Calculated properties

tetragonal zircon BiO4V (#141) was studied in r²SCAN, where its a equals 7.309 Å, its c equals 6.454 Å, its theoretical density equals 6.240 g/cm^3, its ⟨d_NN⟩ equals 1.829 Å, its shortest Bi–neighbor distance in the first coordination shell equals 2.386 Å and its maximum first-shell bond length around bismuth equals 2.512 Å. Experiment gives it a = 7.303 Å (dreyerite, zircon type, single crystal, X-ray diffraction) and a density of 6.25 g/cm³ (dreyerite, X-ray).

Co7Ge3 (#12) was studied in r²SCAN, where its B_0 equals 191 GPa.

Within r²SCAN, NbSb (#63) is found to have a mean atomic volume of 20.6 Å³ per atom.

Within r²SCAN, Al5Ca5In (#187) is found to have a n(In 5s) per atom summed over filled states of 1.6, a centre of gravity of the occupied In 5s states with respect to the Fermi energy of -5.02 eV, a n(In 5p) per atom summed over filled states of 3.4, a centre of gravity of the occupied In 5p states with respect to the Fermi energy of -0.94 eV, a n(Al 3p) per atom summed over filled states of 2.7 and a centre of gravity of the occupied Al 3p states with respect to the Fermi energy of -2.57 eV.

Within HSE06, Al2NiRu2Ti (#65) (lattice fixed to that of TiRu2RhAl2) is found to have a calculated E_gap of 0.00 eV.

Ca3Mg2 (P4/mbm) was studied in r²SCAN, where its calculated E_gap equals 0.00 eV.

Within r²SCAN, F2Pb (110) (#225) (outermost layer half a layer of F2Pb, subsurface F2Pb, from the bulk band edges) is found to have a conduction band minimum below the vacuum level of 1.83 eV.

Ni3SiTi2 (#194) was studied in r²SCAN, where its magnetic polarization J equals 0.26 T and its P(E_F) equals 42 %.

Ca3Ge3In2O12 (#230) was studied in r²SCAN, where its mean Ca Bader volume equals 11.6 Å³, its mean In Bader volume equals 11.2 Å³, its mean Ge Bader volume equals 8.0 Å³ and its mean O Bader volume equals 14.1 Å³.

Cl on O's site in cubic SrTiO3 (Pm-3m) (in the growth that favours it most) was studied in r2SCAN with HSE06 band edges (remark: further charges may be stable; The perfect crystal gains by a distortion that a defect or a carrier set off in another calculation, so it is probably unstable at 0 K, and these numbers are for the undistorted form), where its E_form at the VBM (q = 0) equals 2.67 eV.

Within r2SCAN+rVV10, K2Pb2SeS2 (C2/m) is found to have an E_above_hull of 120 meV/atom, a cohesive energy per atom of 3.29 eV atom⁻¹, a theoretical density of 4.69 g/cm^3 and a formation energy with SOC of -0.821 eV atom⁻¹.

GdO6RhSr3 (#167) (300 K) was studied in r²SCAN, where its lattice thermal conductivity (k_L) equals 4.9 W/mK, its monoisotopic lattice thermal conductivity equals 5.0 W/mK, its κ_lat (grain size 100 nm) equals 3.6 W/mK, its lattice thermal diffusivity (D_lat) equals 2.0 mm²/s, its ρc_v equals 2.42 MJ/(m³ K) and its anharmonic linewidth/frequency (heat-capacity-weighted, %) equals 1.8.

PtZn3 (100) (#139) (3.7 Å slab) was studied in HSE06 (remark: doubtful: it includes the strain energy of another functional's geometry), where its surface energy equals 1.10 J/m2.

ordered RbSr0.5Ca0.5As0.5P0.5 (#6) (+3% uniaxial deformation along [100]) was studied in PBEsol, where its E_strain equals 2.424 meV/atom and its stress along the uniaxial loading direction (positive for tension) equals 0.760 GPa.

Electrons in ScInSnF6 (P3m1) was studied in r2SCAN with spin–orbit coupling, where its maximum S²σ/τ at 300 K equals 12 ×10¹⁰ W/(m K² s), its maximum S²σ/τ at 600 K equals 29 ×10¹⁰ W/(m K² s) and its maximum S²σ/τ at 900 K equals 37 ×10¹⁰ W/(m K² s).

Within r2SCAN+U, F9O3V4 (#1) is found to have an electron density-of-states effective mass of 6.9 m₀, a conduction-band effective DOS at 300 K of 4.6e+20 cm^-3, an energy distance to the next-lowest conduction band with the same spin orientation of 0.36 eV, an energy of the opposite-spin conduction band minimum above the CBM of 0.58 eV, a hole effective mass m_h* of 11 m₀ and a valence band DOS mass of 13 m₀.